First-principles data

crystal, symmetry, system, method, remark, result
Zn2SnPbAs2Sb2, C2, -, SevenNet-0 (machine-learned potential), doubtful: it relaxed to a cell whose proportions differ from the given one's by over 8%, formation enthalpy -0.09 eV atom⁻¹
Fe2NiB2, P4/mbm, -, r²SCAN+SOC, -, mL(Ni) with spins along the a direction 0.032 Bohr magnetons
Zn2LaS3, P-3m1, -, DFT-HSE06, -, elastic modulus C33 157.8 GPa; elastic modulus C44 33.92 GPa; Poisson's ratio νH in the Hill approximation 0.319; polycrystalline longitudinal sound velocity 4.876 km/s; transverse acoustic velocity vT in polycrystalline form 2.512 km/s; θD^el 311.9 K
CaGeIrO6, P-31c, -, DFT-r2SCAN, -, O c-axis RMS displacement at 298 K 0.086 angstrom; √⟨u_⊥c²⟩ of O at 298 K 0.078 angstrom
TaNbCN, Pmma, -, DFT-r2SCAN, -, cell volume per atom 10.9 Å3/atom
YMgPtAu, F-43m, -, DFT-r2SCAN, -, CIE 1976 lightness 82; a* value 4; b* value 20; C* 20
YFe2GeSi, I4mm, -, DFT-r2SCAN, -, formation enthalpy -0.53 eV atom⁻¹
HfZrCoSi2, C2/m, "(010) surface, 7.7 Å film", BEEF-vdW, -, E_vac − EF 4.45 eV